compound; space group; method; result; observed
MoMn2Si; Fm-3m, no. 225; PET-OMAD-S (machine-learned potential); "lowest optical phonon at the zone centre (negative if imaginary) 190.2 cm⁻¹; mean linear thermal expansion coefficient at 300 K 7.771 10⁻⁶/K; mean Grüneisen parameter at 300 K 1.982; heat capacity at constant pressure at 300 K 89.20 J/(mol K); entropy at 298.15 K 93.08 J/(mol K)"; -
C54 TiGe2; Fddd; PBEsol+DMFT; electronic heat capacity coefficient γ 2.916 mJ/(mol K²); -
Mn5Pd4Au; P4/mmm, no. 123; DFT-r2SCAN; "energy above hull 13 meV/atom; cohesive energy 4.09 eV/atom; states at Fermi level 0.19 per eV per atom; unenhanced Sommerfeld coefficient 4.6 mJ/(mol K²); density 9.90 g/cm³; formation energy with spin-orbit coupling -0.493 eV/atom"; -
Hf3NbFe2; P4/mmm, no. 123; DFT-r2SCAN; "energy above hull 85 meV/atom; cohesive energy 5.85 eV/atom; states at Fermi level 0.58 per eV per atom; unenhanced Sommerfeld coefficient 8.16 mJ/(mol K²); density 12 g/cm³; formation energy with spin-orbit coupling -0.053 eV/atom"; -
Zr3Cu4Zn2; P-3m1, no. 164; DFT-r2SCAN; "energy above hull 84 meV/atom; cohesive energy 4.12 eV/atom; states at Fermi level 0.44 per eV per atom; unenhanced Sommerfeld coefficient 9.36 mJ/(mol K²); density 7.74 g/cm³"; -
RbCr2F12; P1, no. 1; r2SCAN+U+rVV10; "energy above hull 12 meV/atom; states at Fermi level 0.49 per eV per atom; unenhanced Sommerfeld coefficient 17.2 mJ/(mol K²); density 3.48 g/cm³"; -
triclinic stannous pyrophosphate (Sn2P2O7); -; DFT-r2SCAN; "vibrational entropy (50 K) 35 J/(mol K); vibrational entropy (100 K) 86 J/(mol K); vibrational entropy (200 K) 170 J/(mol K); vibrational entropy (298 K) 239 J/(mol K); vibrational entropy (600 K) 388 J/(mol K); vibrational entropy (1000 K) 517 J/(mol K)"; -
Cr3Al4Ga4; Cm; PBEsol+DMFT; electronic heat capacity coefficient γ 13.79 mJ/(mol K²); -
Y2Mg3Ag2; C2/m, no. 12; DFT-r2SCAN; "energy above hull 11 meV/atom; cohesive energy 2.97 eV/atom; states at Fermi level 0.63 per eV per atom; unenhanced Sommerfeld coefficient 10.43 mJ/(mol K²); density 4.75 g/cm³"; -
Zr13Co2; P-1, no. 2; DFT-r2SCAN; "energy above hull 85 meV/atom; cohesive energy 5.56 eV/atom; states at Fermi level 0.99 per eV per atom; unenhanced Sommerfeld coefficient 35.1 mJ/(mol K²); density 6.66 g/cm³"; -
Y11Co4Al9; Cmmm, no. 65; DFT-r2SCAN; "energy above hull 23 meV/atom; cohesive energy 4.40 eV/atom; states at Fermi level 0.50 per eV per atom; unenhanced Sommerfeld coefficient 28.6 mJ/(mol K²); density 4.65 g/cm³"; -
inverse spinel CuGa2O4; Imma; DFT-r2SCAN; "vibrational entropy (50 K) 4.9 J/(mol K); vibrational entropy (100 K) 24.5 J/(mol K); vibrational entropy (200 K) 76.3 J/(mol K); vibrational entropy (298 K) 123.2 J/(mol K); vibrational entropy (600 K) 227.5 J/(mol K); vibrational entropy (1000 K) 312.9 J/(mol K)"; CuGa2O4 (Fd-3m): standard entropy = 35 cal/(mol K) (298 K)